We ran PBE+U on Ir6Gd3GeSi2 (P6_3/mmc) and found that its volume of the unit cell is 419.0 Å³ and its number of atoms in the cell is 24.

We ran r2SCAN meta-GGA on NpPO4 (P2_1/c) and found that its unit cell volume (24 atoms) is 300.5 Å³.

When SrFI (P4/nmm) is calculated with DFT (PBEsol), the volume of the conventional unit cell is 157.1 Å³ and the number of atoms in the cell is 6.

When In2BAl5N8 (Cm) is calculated with DFT (PBEsol), the unit cell volume (32 atoms) is 351.1 Å³ and the volume per atom is 10.97 Å³.

When Sc3Ra2BaSi3H3 (R3) is calculated with rMS-RPBEl, the conventional cell volume (hexagonal axes) is 932.9 Å³ and the number of formula units Z is 3.

We ran r2SCAN meta-GGA on FePt2Ni4 (C2/m) and found that its cell volume V (14 atoms) is 173.2 Å³.

We ran optB88-vdW on MoNbTi2C4 (R3m) and found that its cell volume (hexagonal axes, Z = 3) is 252.3 Å³.

When Cd4Te3Se (P-43m) is calculated with bond-order (force field), the unit-cell volume (8 atoms) is 258.5 Å³.

When TaAgSb2Te6 (P-1) is calculated with r²SCAN+rVV10, the volume of the unit cell (80 atoms) is 2339 Å³.

We ran rVV10 on As4Te5 (P2_1/m) and found that its conventional cell volume (18 atoms) is 605.0 Å³.

When TlNiSe (C2/m) is calculated with PET-OMat-S (machine-learned potential), the unit cell volume is 278.5 Å³ and the number of formula units Z is 4.

We ran optB86b-vdW on niobium triselenide (NbSe3) (P2_1/m) and found that its unit cell volume (8 atoms) is 170.6 Å³.